Computed values

compound	symmetry	case	method	remark	result	lab value
Ba4PtCu3	Pmm2	-	r2SCAN	-	absorption cross section per unit volume of a small sphere in water from 400 to 700 nm 25 μm²/μm³; absorption cross section per unit volume of a small sphere in water from 700 to 1350 nm 8.4 μm²/μm³	-
W5Si3	I4/mcm	-	r2SCAN	-	a-axis CTE at 300 K 4.4 10⁻⁶/K; α_b (300 K) 4.4 10⁻⁶/K; linear thermal expansion coefficient along the c axis at 300 K 11.2 10⁻⁶/K	-
K2CoPt2O6	C2/m	-	r2SCAN+U	-	average Bader volume of K 18.0 Å^3; average Bader volume of Co 9.5 Å^3; average Bader volume of Pt 13.3 Å^3; average Bader volume of O 12.8 Å^3	-
Sr2CaRh	Cmcm	-	r2SCAN+rVV10	-	total magnetic moment per atom 0.0 μB/atom	-
BaLa2In2S7	Pbam	-	r2SCAN	-	E_form -1.8 eV/atom	-
BaCo12B6	R-3m	-	r2SCAN	-	number of electrons in occupied 5p states per Ba atom 5.9; occupied Ba 5p band center relative to the Fermi level -12.49 eV; number of electrons in occupied 3d states per Co atom 7.8; occupied Co 3d band center relative to the Fermi level -2.21 eV; number of electrons in occupied 2p states per B atom 2.7; occupied B 2p band center relative to the Fermi level -4.15 eV	-
CsGdTeS	P-6m2	-	r2SCAN+rVV10 shifted to the HSE06 gap	-	calculated onset energy in excess of the band gap E_g 0.55 eV; direct optical absorption onset E_onset at 10 μm⁻¹ 2.70 eV; optical absorption coefficient for vertical transitions at a wavelength of 589 nm 0.25 per μm; ideal PCE at 0.5 μm absorber thickness (direct transitions only) 13.4 %	-
cubic AlSb	-	-2.4% (001) biaxial strain	PBEsol	-	lowest optical phonon frequency at Γ (imaginary shown as negative) 318.3 cm-1; lattice thermal conductivity (κ_xx + κ_yy + κ_zz)/3 at 300 K 38.63 W/m·K; basal-plane (⊥ c) lattice thermal conductivity at T = 300 K 37.26 W/m·K; lattice thermal conductivity in the c direction at 300 K 41.38 W/m·K; lattice thermal conductivity (κ_xx + κ_yy + κ_zz)/3 at 300 K with one isotope per element 39.45 W/m·K	unstrained AlSb (F-43m): thermal conductivity 0.6 W/(cm K) (298 K, lattice part); unstrained AlSb (sphalerite, F-43m): thermal conductivity 60 W/(m K) (300 K); unstrained AlSb (zincblende, F-43m): thermal conductivity 0.56 W/(cm K), or 56 W/(m K) (polycrystal, 300 K, large grain)
amorphous Se85Te10Ge5	-	-	r2SCAN with HSE06's shift	a learned potential made the glass	refractive index n at λ = 1550 nm 2.780	-
Hg2SiGeP4	I-4	-	WC	-	average volume per atom 22 A^3/atom	-
rutile-type IrO2(100) on rhombohedral Ga2O3(10-11)	-	-	r2SCAN+rVV10	this method failed a lab check: work of separation	work per unit area to separate the interface into two free surfaces 2.46 J/m2	-
La2Ni	Cmcm	-	r2SCAN	-	absorption cross section per unit volume of a small sphere in water from 400 to 700 nm 18 μm²/μm³; absorption cross section per unit volume of a small sphere in water from 700 to 1350 nm 4.4 μm²/μm³	-
Cs2LiAlTe2Br2	P2/c	-	r2SCAN+rVV10	-	calculated band gap 2.4 eV	-
In3AlPNSb2	Pm	-	r2SCAN	doubtful: the cell and its end members may not have kept one structure	ΔE_mix vs. Pm In3AlP2Sb2 and Pm In3AlN2Sb2 64.33 meV per atom	-
BaCuTiS3	Cmcm	-	r2SCAN	-	effective mass of electrons 1.10 mₑ	-
ScCo2C	P6222	+2.4% uniaxial strain along [1-100]	r2SCAN	-	mean transverse strain ε_trans -0.769 %	-
monolayer WSe2 in contact with graphite	-	-	r2SCAN+rVV10	-	work per unit area to rigidly separate the interface 0.333 J/m2; monolayer–substrate separation 3.536 angstrom; contact work function 4.298 eV; ΔE_vac on adding the sheet 0.207 eV	-
amorphous Al2O3–SiO2 (33.3 mol% Al2O3, 66.7 mol% SiO2)	-	-	r2SCAN+rVV10	a learned potential made the glass	dielectric constant (electronic part) 2.41; ε_s 5.67	-
Sc3BSb	Pm-3m	-	r2SCAN	-	calculated band gap including spin-orbit coupling 0.00 eV	-
MgZn4S5	I-4	-	LDA	-	hole eff. mass (directional harmonic avg.) 0.407 mₑ; Voigt–Reuss–Hill shear modulus 29.12 GPa; E_Hill 78.52 GPa; elastic stiffness constant C11 117.9 GPa; elastic stiffness constant C12 65.98 GPa	-
CsNaNbOF5	Pbcn	-	r2SCAN	-	magnitude of e²qQ/h at the Nb site 90.5 MHz; highest NQR transition frequency for Nb 15.0 MHz; oxygen electric field gradient (V_zz) -4.62 ×10²¹ V/m²; asymmetry parameter η of the O EFG tensor 0.18; magnitude of e²qQ/h at the O site 2.86 MHz; highest NQR transition frequency for O 0.852 MHz	-
K3Na2ZnF9	P-3m1	-	r2SCAN	-	magnetic moment at the Zn site 0.34 μ_B	-
Sr3MoO6	P1	-	r2SCAN with spin–orbit coupling	-	spin-orbit-induced spin splitting in the valence band 0.00 meV; conduction-band spin splitting 0.00 meV	-
Al2CO	P-4m2	-	r2SCAN	signs depend on the cell's orientation	piezoelectric modulus e15 0.18 C m⁻²; piezoelectric modulus e31 0.60 C m⁻²	-